Calculated properties

compound  symmetry  case  method  remark  result  observed
T2-MgAl2C2  P-3m1  (0001) surface, ending in Al over C  r²SCAN  -  outward displacement of the outermost Al atoms relative to the slab centre -0.02 Å  -
SrHTe  R3m, no. 160  -  r²SCAN+rVV10  -  splitting of the top two valence bands 0.00 eV  -
V$_7$Hg$_2$  I4/mmm, no. 139  -  r²SCAN  -  density 9.08 g/cc; atomization energy per atom 3.68 eV atom⁻¹; DOS at E$_F$ 0.886 per eV per atom  -
NiAu$_2$CuSn$_2$  Immm, no. 71  +1.5% uniaxial strain along [001]  r²SCAN  without LO-TO splitting  highest optical phonon frequency at Γ 183 1/cm  -
KCr$_2$O$_4$  P2/m, no. 10  -  r²SCAN+U  -  hyperbolic window width 0.56 eV; mean imaginary part of the interband dielectric function from 800 to 2500 nm 1.8  -
AlHf$_6$O$_9$N$_3$  R3, no. 146  -  HSE06  -  theoretical E$_{gap}$ 4.49 eV  -
Mn$_2$CoGe  P4/mmm, no. 123  +3% biaxial strain in the (001) plane  PBEsol  -  near-Fermi-level density of states (DOS, window half-width ≈ 0.2 eV) 0.869 states/eV per atom; mean Fermi speed 2.137 10⁵ m/s; spin polarization near the Fermi level -22.95 %; maximum spin magnetic moment on a single atom 2.258 μB; orbital moment of the most magnetic element 0.021 μB; strain-induced change in total energy 16.89 meV/atom  -
VCrGeC  P-3m1, no. 164  -  PBEsol  -  magnetization M 0.00 μB/atom  -
MgHgSi$_2$P$_4$  I-4, no. 82  self-trapped hole (STH)  r²SCAN  no self-trapped carrier was found  E$_{trap}$ 0.00 eV  -
LaGaSe$_2$  P2$_1$, no. 4  +3% biaxial strain in the (001) plane  PBEsol  -  strain-induced change in total energy 15.77 meV/atom; average in-plane stress (σ$_{xx}$ + σ$_{yy}$)/2 (tensile > 0) 3.362 GPa  -
Cs$_3$P$_2$  C2/c, no. 15  -  r²SCAN+rVV10  -  formation energy -0.52 eV atom⁻¹  -
CdZn$_3$Se$_3$Te  Cm, no. 8  -3% uniaxial strain along [001]  HSE06  -  mean atomic volume 25.7 Å^3/atom  -
LaPtAuSi$_2$  P4/nmm, no. 129  -  r²SCAN  -  interband imaginary permittivity ε″ at 3 eV 12; interband imaginary permittivity ε″ at 5 eV 8.1  -
Cs$_2$NiPuO$_6$  P-3m1, no. 164  -  r²SCAN+U  -  EFG tensor eigenvalue V$_{zz}$ for Cs 5.47 ×10²¹ V/m²; Cs-site field-gradient asymmetry parameter 0.00; modulus of the cesium nuclear quadrupole coupling e²Qq/h 0.454 MHz; highest Cs NQR frequency 0.097 MHz; EFG tensor eigenvalue V$_{zz}$ for Ni -0.75 ×10²¹ V/m²; Ni-site field-gradient asymmetry parameter 0.05  -
Cs3IrO4  I4/mmm  S substituting for O, 1 in 16  PBEsol  -  theoretical gap between the highest occupied and lowest unoccupied levels 0.000 eV  -
Mn$_5$Co$_6$In  Cmmm, no. 65  -  PBEsol  -  density 8.856 g/cc; mean distance to the closest neighbouring atom 2.408 Å; length of lattice vector a 4.015 Å; lattice parameter b 12.06 Å; lattice parameter c 5.753 Å; average of the 8 shortest interatomic distances from the In site 2.559 Å  -
ZnBeTe$_2$  Pmn2$_1$, no. 31  conduction-band electrons  HSE06 + spin-orbit coupling  -  thermoelectric power at room temperature and a carrier density of 1e+18 cm⁻³ -535 μV K⁻¹; thermoelectric power at room temperature and a carrier density of 1e+19 cm⁻³ -344 μV K⁻¹; thermoelectric power at room temperature and a carrier density of 1e+20 cm⁻³ -184 μV K⁻¹; thermoelectric power at room temperature and a carrier density of 1e+21 cm⁻³ -58 μV K⁻¹  -
CaPt$_3$In$_6$  P2$_1$/m, no. 11  -  r²SCAN  -  average Bader volume of Ca 14.0 Å^3; average Bader volume of Pt 26.3 Å^3; average Bader volume of In 21.1 Å^3  -
Li$_2$CuSb  F-43m, no. 216  temperature: 600, bands: hse06, carriers: holes, doping: 19  phonons at Γ and the response to a field (r²SCAN+rVV10)  -  total (electronic + ionic) dielectric constant passed to AMSET 21.5; effective polar optical phonon energy 32 meV  -
Rb2NbOCl5  I4mm  -  r²SCAN+rVV10  -  Nb–O nearest-neighbor distance 1.72 Å; Nb–Cl nearest-neighbor distance 2.42 Å; Rb–Cl nearest-neighbor distance 3.44 Å  -
Mg$_2$Ge$_2$Se$_3$Te$_3$  Cm, no. 8  -1% biaxial strain in the (001) plane  rev-vdW-DF2  -  near-Fermi-level density of states (DOS, window half-width ≈ 0.2 eV) 0.168 states/eV per atom; strain-induced change in total energy 0.957 meV/atom; average in-plane stress (σ$_{xx}$ + σ$_{yy}$)/2 (tensile > 0) -0.544 GPa  -
Na5SnP3  P21/c  -  r²SCAN  -  hole effective mass along the b axis 0.54 m0; hole effective mass at 10° from the normal to the bc plane 2.4 m0; hole eff. mass (10° from c) 4.0 m0  -
Ba$_2$FeScO$_5$  P2$_1$/m, no. 11  at 600 K  r²SCAN+U  -  lattice thermal conductivity κ$_L$ of an individual 100 nm crystallite along the a axis 1.4 W m-1 K-1; b-axis lattice thermal conductivity of a single 100 nm grain 1.8 W m-1 K-1; κ$_L$ along c in a single 100 nm grain 1.4 W m-1 K-1  -
BeCd$_3$HgTe$_5$  P1, no. 1  -  HSE06  -  theoretical E$_{gap}$ 1.57 eV  -
Mo$_3$VSe$_3$Te$_5$  P3m1, no. 156  -  r²SCAN  -  magnetization M 0.08 μB/atom  -
Sr$_2$NbN$_3$  C2/c, no. 15  W$_{\mathrm{Nb}}$ center  HSE06  -  charge-state transition level (+/0) referenced to the VBM 2.76 eV; charge-state transition level (+/0) under the CBM 0.60 eV; charge-state transition level (0/-) referenced to the VBM 3.17 eV; charge-state transition level (0/-) under the CBM 0.19 eV  -
FeHP$_2$O$_7$  P2$_1$/c, no. 14  -  r²SCAN+U  -  mean net atomic charge of Fe from Bader analysis 2.07 e; mean net atomic charge of H from Bader analysis 0.66 e; mean net atomic charge of P from Bader analysis 3.90 e; mean net atomic charge of O from Bader analysis -1.50 e  -
gamma-Ni  -  -  r²SCANh  -  modulus of elasticity in shear (isotropic) 107 GPa; aggregate Young's modulus 274 GPa; ν (polycrystalline) 0.287; elastic stiffness coefficient c$_{11}$ 316 GPa; elastic stiffness coefficient c$_{12}$ 164 GPa; elastic stiffness coefficient c$_{13}$ 164 GPa  shear modulus = 77 GPa (approximate), Young's modulus = 210 GPa (298 K), Poisson's ratio = 0.312 (polycrystal, 293 K, soft), C11 = 250.8 GPa (fcc, single crystal, 300 K), C12 = 152 GPa (single crystal, 298 K)
Na$_2$CsNbO$_4$  I-42m, no. 121  -3% biaxial strain in the (001) plane  BLYP+D3(BJ)  -  theoretical lowest direct bandgap 4.102 eV  -
Ni$_7$AlSb$_2$As$_2$  I4/mmm, no. 139  -  r²SCAN  -  hyperbolic window width 0.00 eV; mean imaginary part of the interband dielectric function from 800 to 2500 nm 50  -
Sr$_6$Au$_3$N  P2$_1$/c, no. 14  -  r²SCAN  -  N(E$_F$) with SOC 0.45 per eV per atom  -
orthorhombic La4AgSnO  Cmcm, No. 63  -  r²SCAN  -  volume-specific absorption cross-section σ$_{abs}$/V of a small sphere in H₂O (400–700 nm) 24 μm²/μm³; volume-specific absorption cross-section σ$_{abs}$/V of a small sphere in H₂O (700–1350 nm) 6.5 μm²/μm³  -